Computed values

formula & space group & functional & remark & result \\
\hline
amorphous Al65Na35 oxide & - & r2SCAN+rVV10 & a learned potential made the glass & vibrational entropy at 300 K 2.06 k_B per atom; vibrational zero-point energy 80.6 meV per atom \\
AgMg$_3$Sr$_2$ & R$\bar{3}$m, #166 & DFT-r2SCAN & - & energy above hull (E$_{hull}$) 44 meV per atom; E$_{coh}$ 2.06 eV/atom; electronic DOS g(E$_F$) 0.68 per eV per atom; bare linear specific-heat coefficient γ$_b$ 9.60 mJ/(mol K²); D$_{calc}$ 3.39 g/cm3 \\
MoRh$_3$Ru$_3$Ta & P$\bar{6}$m2, #187 & PBEsol+DMFT & - & electronic specific-heat coefficient γ 16.032 mJ/(mol K²) \\
LaZn$_2$ & Imma, #74 & DFT-r2SCAN & - & constant-volume heat capacity at 50 K 36.3 J/(mol K); constant-volume heat capacity at 100 K 60.3 J/(mol K); constant-volume heat capacity at 200 K 70.8 J/(mol K); constant-volume heat capacity at 298 K 72.9 J/(mol K); constant-volume heat capacity at 600 K 74.4 J/(mol K); constant-volume heat capacity at 1000 K 74.7 J/(mol K) \\
Au$_5$Cu$_2$Si & Cmcm, #63 & DFT-r2SCAN & - & energy above hull (E$_{hull}$) 42 meV per atom; E$_{coh}$ 3.69 eV/atom; electronic DOS g(E$_F$) 0.25 per eV per atom; bare linear specific-heat coefficient γ$_b$ 4.72 mJ/(mol K²); D$_{calc}$ 15.09 g/cm3; spin-orbit-corrected formation energy per atom -0.004 eV/atom \\
RhTa & Pm$\bar{3}$m, #221 & PBEsol+DMFT & - & electronic specific-heat coefficient γ 6.754 mJ/(mol K²) \\
Zr2Se & C2/m & DFT-r2SCAN & - & energy above hull (E$_{hull}$) 95 meV per atom; E$_{coh}$ 5.60 eV/atom; electronic DOS g(E$_F$) 0.78 per eV per atom; bare linear specific-heat coefficient γ$_b$ 5.52 mJ/(mol K²); D$_{calc}$ 6.33 g/cm3 \\
V5Sb4 & I4/m & DFT-r2SCAN & - & 300 K volume 20.74 Å^3/atom; crystal density (300 K) 6.60 g/cm3; static bulk modulus B$_0$ 61 GPa; bulk modulus K at T = 0 K 61 GPa; bulk modulus K at T = 300 K 61 GPa; isobaric heat capacity at 300 K 216.0 J/(mol K) \\
CaAg2IrF8 & P2/m & DFT-r2SCAN & - & energy above hull (E$_{hull}$) 54 meV per atom; E$_{coh}$ 3.95 eV/atom; electronic DOS g(E$_F$) 0.31 per eV per atom; bare linear specific-heat coefficient γ$_b$ 8.9 mJ/(mol K²); D$_{calc}$ 5.96 g/cm3; spin-orbit-corrected formation energy per atom -2.139 eV/atom \\
AgHgO$_4$V & C2/c, #15 & r2SCAN, harmonic & - & upper edge divided by lower edge of the lowest-frequency gap in the r2SCAN phonon spectrum (set to 1 without a gap) 1.09; DFT-r2SCAN zero point energy 57.6 meV per atom; phonon entropy at 298 K calculated with r2SCAN 205.8 J/(mol K) \\
CoRu$_7$W$_2$ & P3m1, #156 & PBEsol+DMFT & - & electronic specific-heat coefficient γ 28.67 mJ/(mol K²) \\
amorphous Co$_{35}$Fe$_{51}$Ta$_{14}$ & - & DFT-r2SCAN & a learned potential made the glass; some cells are partly ordered & vibrational entropy at 300 K 3.73 k_B per atom; vibrational zero-point energy 34.9 meV per atom \\